First-principles data

formula & space group & theory & remark & result & expt. \\
\hline
CdIn$_2$Te$_2$Se$_2$ & P1 & r²SCAN+rVV10 & - & energy above hull (E$_{hull}$) 9 meV atom⁻¹; cohesive energy 3.02 eV/atom; ρ 5.61 g/cc; formation energy per atom including spin-orbit coupling -0.582 eV/atom & - \\
KAg2IrCl6 & R-3 & r²SCAN+rVV10 & - & energy above hull (E$_{hull}$) 35 meV atom⁻¹; cohesive energy 3.28 eV/atom; ρ 4.22 g/cc; formation energy per atom including spin-orbit coupling -1.015 eV/atom & - \\
NaCa$_2$TcN$_4$ & Pmn2$_1$ & r²SCAN & - & energy above hull (E$_{hull}$) 0.0 meV atom⁻¹; cohesive energy 4.64 eV/atom; ρ 3.32 g/cc & - \\
BaMn2PN & Cmcm & r²SCAN & - & energy above hull (E$_{hull}$) 24 meV atom⁻¹; cohesive energy 4.18 eV/atom; ρ 5.18 g/cc & - \\
TlLaTiS$_4$ & P2$_1$/m & r²SCAN+rVV10 & - & energy above hull (E$_{hull}$) 41 meV atom⁻¹; cohesive energy 5.02 eV/atom; ρ 4.64 g/cc; formation energy per atom including spin-orbit coupling -1.595 eV/atom & - \\
YInWO$_6$ & P4$_2$nm & r²SCAN & - & energy above hull (E$_{hull}$) 68 meV atom⁻¹; cohesive energy 6.13 eV/atom; ρ 6.90 g/cc; formation energy per atom including spin-orbit coupling -2.622 eV/atom & - \\
MgRuCl$_6$ & P-31m & r²SCAN+rVV10 & - & energy above hull (E$_{hull}$) 48 meV atom⁻¹; cohesive energy 3.33 eV/atom; ρ 2.89 g/cc & - \\
In$_8$As$_7$P & F-43m & r²SCAN+rVV10 & - & energy above hull (E$_{hull}$) 2 meV atom⁻¹; cohesive energy 3.24 eV/atom; ρ 5.51 g/cc & - \\
Cs$_2$RbAg$_3$P$_2$ & R-3m & r²SCAN+rVV10 & - & energy above hull (E$_{hull}$) 33 meV atom⁻¹; cohesive energy 2.75 eV/atom; ρ 5.06 g/cc & - \\
Li$_2$Ti$_2$Ni$_2$GaAl & P-4m2 & r²SCAN & - & energy above hull (E$_{hull}$) 0.0 meV atom⁻¹; cohesive energy 4.02 eV/atom; ρ 5.30 g/cc & - \\
PuSnOSe$_2$ & P4/nmm & r²SCAN+rVV10 & One compound that might be among its lowest competing phases, Pu3O3Se2 (structure by analogy, space group Pnma, with 32 atoms in its primitive cell), went uncalculated, so the energy above the hull may be too low & energy above hull (E$_{hull}$) 0.0 meV atom⁻¹ & - \\
Rb2Ac2USe6 & C2/m & r²SCAN+rVV10 & - & energy above hull (E$_{hull}$) 60 meV atom⁻¹; cohesive energy 4.77 eV/atom; ρ 5.43 g/cc; formation energy per atom including spin-orbit coupling -1.904 eV/atom & - \\
K$_3$TlBe$_2$F$_8$ & P-3m1 & r²SCAN & - & energy above hull (E$_{hull}$) 59 meV atom⁻¹; cohesive energy 4.47 eV/atom; ρ 3.52 g/cc; formation energy per atom including spin-orbit coupling -3.078 eV/atom & - \\
PbLa$_2$S$_4$ & I-42d & r²SCAN & - & energy above hull (E$_{hull}$) 14 meV atom⁻¹; cohesive energy 5.19 eV/atom; ρ 5.95 g/cc; formation energy per atom including spin-orbit coupling -1.936 eV/atom & - \\
Ag$_2$CdSnTe$_3$S & Cm & r²SCAN+rVV10 & - & energy above hull (E$_{hull}$) 53 meV atom⁻¹; cohesive energy 2.98 eV/atom; ρ 5.83 g/cc; formation energy per atom including spin-orbit coupling -0.258 eV/atom & - \\
aktashite (Cu$_6$Hg$_3$As$_4$S$_{12}$) & - & r²SCAN & - & energy above hull (E$_{hull}$) 29 meV atom⁻¹; cohesive energy 3.12 eV/atom; ρ 5.41 g/cc; formation energy per atom including spin-orbit coupling -0.261 eV/atom & density = 5.5 g/cm³ (aktashite) \\
Na$_2$MgSiO$_4$ & Pc & r²SCAN & - & energy above hull (E$_{hull}$) 0.0 meV atom⁻¹; cohesive energy 5.16 eV/atom; ρ 2.68 g/cc & - \\
CaHgF$_6$ & R-3 & r²SCAN & - & energy above hull (E$_{hull}$) 101 meV atom⁻¹; cohesive energy 3.14 eV/atom; ρ 4.77 g/cc; formation energy per atom including spin-orbit coupling -2.173 eV/atom & - \\
KNa$_2$AlH$_6$ & R3 & r²SCAN & - & energy above hull (E$_{hull}$) 61 meV atom⁻¹; cohesive energy 2.30 eV/atom; ρ 1.46 g/cc & - \\
Ba$_2$B$_4$Se$_{13}$ & P2$_1$/c & r²SCAN & - & energy above hull (E$_{hull}$) 0.0 meV atom⁻¹; cohesive energy 3.92 eV/atom; ρ 4.61 g/cc & - \\
C$_8$H$_{24}$F$_6$N$_7$NiP & P-1 & r²SCAN+rVV10 & - & energy above hull (E$_{hull}$) 182 meV atom⁻¹; cohesive energy 4.10 eV/atom; ρ 1.84 g/cc & - \\
(NH$_4$)$_2$CrCl$_6$ & Fm-3m & r²SCAN+U+rVV10 & - & energy above hull (E$_{hull}$) 31 meV atom⁻¹; ρ 2.22 g/cc & - \\
LiBa3US6 & No. 167 & r²SCAN+rVV10 & - & energy above hull (E$_{hull}$) 0.0 meV atom⁻¹; cohesive energy 5.12 eV/atom; ρ 4.72 g/cc; formation energy per atom including spin-orbit coupling -2.146 eV/atom & - \\
Pu(BF$_4$)$_3$ & P6$_3$/m & r²SCAN & - & energy above hull (E$_{hull}$) 0.0 meV atom⁻¹; cohesive energy 5.36 eV/atom; ρ 4.08 g/cc; formation energy per atom including spin-orbit coupling -3.330 eV/atom & - \\